Calculations on Al3Co4Hf in P4/mmm, No. 123 with r2SCAN yield a calculated band gap of 0.0 eV. Calculations on CrNbN in P4/nmm, No. 129 (+2% uniaxial strain along [001], other dimensions held) with PBEsol (remark: without LO-TO splitting) yield a highest-frequency Γ mode without LO–TO splitting of 571 cm^-1. With LDA, we obtain for AuLiSr2O4 in P4/mmm, No. 123 a formation enthalpy of -2.4 eV per atom. With r²SCAN with HSE06 band edges, we obtain for interstitial O in Al4CO4 in Cmc21 (in the growth that favours it most) (remark: further charges may be stable) a formation energy in the 0 charge state with the Fermi level at the valence band maximum of 4.59 eV, a formation energy in the -1 charge state with the Fermi level at the valence band maximum of 8.21 eV and a formation energy in the -2 charge state with the Fermi level at the valence band maximum of 11.58 eV. With r²SCAN+SOC, we obtain for Ga replacing In (next to 4 Au and 2 Ni) in In4Au5Ni in P-1, No. 2 (1 in 12) (remark: doubtful: it includes the strain energy of another functional's geometry) a ΔE_sub of 0.2 eV. Calculations on ZnC2N2S2 in C2/m, No. 12 with HSE06 (remark: doubtful: it includes the strain energy of another functional's geometry) yield a formation enthalpy of 0.1 eV per atom. Calculations on AlAgSi2AsP3 in P1, No. 1 with r2SCAN yield a theoretical density of 3.69 g cm⁻³, a formation energy with respect to competing phases of 12 meV per atom and a cohesion energy of 3.88 eV per atom. With PET-OMat-S (machine-learned potential), we obtain for VCa2O4 in I4/mmm, No. 139 a frequency of the lowest Γ-point optical mode (negative values denote imaginary frequencies) of 76.41 cm^-1. Calculations on ZrHf2Ca3As6 in C2/m, No. 12 with r2SCAN yield a N(EF) of 0.11 per eV per atom. With r²SCAN+rVV10, we obtain for K3SmAs2S8 in C2/c (remark: 4f levels left out) a band gap pressure coefficient of -58.0 meV/GPa, a calculated V(dE_g/dV) of 1.04 eV, a calculated dE_g^dir/d ln V of 1.09 eV and a bulk modulus B of 18.0 GPa. Calculations on ε-Al8Fe5 with r2SCAN yield an atomic volume of 13 Å^3/atom. Calculations on PbAu3Ca4 in P4/mmm, No. 123 (partner: GaN(10-10)) with r²SCAN+rVV10 yield a work of adhesion Wad on GaN(10−10) (r2SCAN+rVV10) of 2.21 J/m². With HSE06, we obtain for ordered W0.25Mo0.75Se0.5S1.5 in P-6m2, No. 187 a calculated lowest direct bandgap of 1.26 eV, a calculated E_gap with SO coupling of 1.12 eV and a calculated direct gap Eg,dir with spin-orbit coupling included of 1.12 eV. Calculations on CdYbCs2F6 in Fm-3m, No. 225 with r2SCAN yield an atomic volume of 19 Å^3/atom. Calculations on the Td-MoTe2–ML phosphorene interface with r²SCAN+rVV10 yield an unrelaxed work of separation W_sep of 0.298 J/m², an interlayer distance of 3.414 angstrom, a WF of the contact of 4.748 eV and a vacuum-level shift ΔE_vac upon sheet adsorption of 0.127 eV. With r2SCAN, we obtain for Ni5MnSb in P4/mmm, No. 123 a mean Mn Bader volume of 10.1 Å³, a mean Ni Bader volume of 12.2 Å³ and a mean Sb Bader volume of 20.3 Å³. Calculations on the (001) surface of TiTe3 in P21/m with r²SCAN+rVV10 yield a γ_surf of 0.2 J/m². Calculations on NiCs2H4 in I4/mmm, No. 139 with r2SCAN yield a calculated band gap of 1.4 eV. With HSE06+SOC, we obtain for n-type carriers in SnHgCu2SeS3 in Cm, No. 8 a 600 K Seebeck coefficient when doped to 1e+18 carriers per cubic centimeter of -299 μV K⁻¹, a 600 K Seebeck coefficient when doped to 1e+19 carriers per cubic centimeter of -135 μV K⁻¹ and a 600 K Seebeck coefficient when doped to 1e+20 carriers per cubic centimeter of -49 μV K⁻¹. Calculations on AgPt2NiSc4 in R-3m, No. 166 with r2SCAN yield a wavelength at the reflectance minimum of 460 nm and a reflectance at the local minimum of the reflection spectrum of 25 %. Calculations on InSc2N in P63/mmc, No. 194 with r2SCAN yield a ħω_max of 61 meV. With r2SCAN, we obtain for BaPbGeO4 in P212121 a vibrational free energy at 50 K of 54 meV per atom, a vibrational free energy at 100 K of 50 meV per atom, a vibrational free energy at 200 K of 35 meV per atom, a vibrational free energy at 298 K of 10 meV per atom, a vibrational free energy at 600 K of -103 meV per atom and a vibrational free energy at 1000 K of -309 meV per atom. With r²SCAN+SOC, we obtain for holes in Sr2GeO4 in Fddd a 300 K Seebeck coefficient when doped to 1e+18 carriers per cubic centimeter of 725 μV K⁻¹, a 300 K Seebeck coefficient when doped to 1e+19 carriers per cubic centimeter of 526 μV K⁻¹, a 300 K Seebeck coefficient when doped to 1e+20 carriers per cubic centimeter of 330 μV K⁻¹ and a 300 K Seebeck coefficient when doped to 1e+21 carriers per cubic centimeter of 140 μV K⁻¹. Calculations on the AlAsP (P content 37.5%)/germanium heterojunction (substrate: Ge(110)) with HSE06+SOC yield an Ev(AlAs0.625P0.375) - Ev(Ge) of -1.38 eV, a calculated energy gap of AlAs0.625P0.375 of 1.99 eV and a calculated energy gap of Ge of 0.716 eV.